{"formula": "rock-salt SnTe", "sg": "Fm-3m", "xc": "SevenNet-l3i5 (machine-learned potential)", "volume of the unit cell (Z = 4) [Å³]": 263.7, "volume per atom [Å³]": 32.96}
{"formula": "CuIn6Sb2", "sg": "P-62c", "xc": "GGA-PBEsol", "conventional cell volume [Å³]": 447.4, "number of formula units Z": 2}
{"formula": "CuAgO", "sg": "Cmcm", "xc": "r²SCAN", "volume of the unit cell (12 atoms) [Å³]": 164.4}
{"formula": "Mg4ZnO5", "sg": "R-3m", "xc": "MACE-MPA-0 (machine-learned potential)", "conventional cell volume (hexagonal axes, 30 atoms) [Å³]": 292.5, "volume per atom [Å³]": 9.751}
{"formula": "B2 TiZn", "sg": "Pm-3m", "xc": "SevenNet-0 (machine-learned potential)", "volume of the conventional unit cell [Å³]": 31.12, "number of formula units Z": 1}
{"formula": "Ni2TiAl", "sg": "Fm-3m", "xc": "HSE06+D3", "unit cell volume [Å³]": 190.4, "number of formula units Z": 4, "volume per atom [Å³]": 11.90}
{"formula": "Ba2NiOsO6", "sg": "Fm-3m", "xc": "GGA-PBEsol", "unit cell volume [Å³]": 507.3, "number of atoms in the cell": 40}
{"formula": "La2ZrN3", "sg": "P-3m1", "xc": "r²SCAN+SOC", "unit cell volume [Å³]": 95.03, "number of atoms in the cell": 6}